DFT results

According to PBE0, the Sc(Hf)-Sr(Hf) complex in monoclinic hafnium(IV) oxide (remark: the host may rearrange around Sc_Hf–Sr_Hf(0); the host may rearrange around Sr_Hf(+1)) has a complex binding energy (> 0 is attractive) for (Sc(Hf)-Sr(Hf))⁰ formed from Sc(Hf)⁻¹ + Sr(Hf)⁺¹ of 0.96 eV. According to PBE0, the Na(Zn)-Na(Zn) complex in zinc monoxide (ZnO) (remark: a level of Na_Zn may be missing) has a complex binding energy (> 0 is attractive) for (Na(Zn)-Na(Zn))⁻² formed from Na(Zn)⁻¹ + Na(Zn)⁻¹ of -0.57 eV.